the study of a defect (r2SCAN, against HSE06's band edges, with one trapped carrier's self-interaction removed) gives Be substituting for B (BeB) in B3 O6 Sb1 (C2) a defect's formation energy in mid-gap, under the growth that favours it of 0.32 eV.
the study of a defect (r2SCAN, against HSE06's band edges) gives a H interstitial (Hᵢ) in Na1 O2 Rb1 Zn1 (C2/c) a defect's formation energy in mid-gap, under the growth that favours it of 0.62 eV and a formation energy of interstitial H⁺ at the valence-band top, from H2 gas of -1.09 eV.
the study of a defect (r2SCAN+rVV10, against HSE06's band edges) predicts that a H interstitial (Hᵢ) in Ge1 I3 Rb1 (P2₁2₁2₁) has a defect's formation energy in mid-gap, under the growth that favours it of 1.40 eV.
the study of a defect (r2SCAN, against HSE06's band edges) gives a H interstitial (Hᵢ) in Al2 Te4 Zn1 (Pc) a defect's formation energy in mid-gap, under the growth that favours it of 1.47 eV.
the study of a defect (r2SCAN, against HSE06's band edges) predicts that a H interstitial (Hᵢ) in Ac1 Na1 Se4 Si1 (Ama2) has a defect's formation energy in mid-gap, under the growth that favours it of 1.81 eV.
the study of a defect (r2SCAN+rVV10, against HSE06's band edges, with one trapped carrier's self-interaction removed) gives Be on B's site in BPS4 (I222) a defect's formation energy in mid-gap, under the growth that favours it of 0.31 eV.
the study of a defect (r2SCAN, against HSE06's band edges) gives interstitial H in SrS2 (I4/mcm) a defect's formation energy in mid-gap, under the growth that favours it of 1.10 eV.
the study of a defect (r2SCAN, against HSE06's band edges) predicts that a H interstitial (Hᵢ) in Na1 Sc1 Se2 (R3̄m) has a defect's formation energy in mid-gap, under the growth that favours it of 2.00 eV and a formation energy of interstitial H⁺ at the valence-band top of 0.89 eV.
the study of a defect (r2SCAN+rVV10, against HSE06's band edges) gives a H interstitial (Hᵢ) in K1 Se4 Si1 Y1 (P2₁) a defect's formation energy in mid-gap, under the growth that favours it of 1.82 eV and a formation energy of interstitial H⁺ at the valence-band top of 0.27 eV.
the study of a defect (r2SCAN, against HSE06's band edges) predicts that P substituting for S (PS) in Al1 Lu1 S3 (Pnma) has a defect's formation energy in mid-gap, under the growth that favours it of 1.53 eV.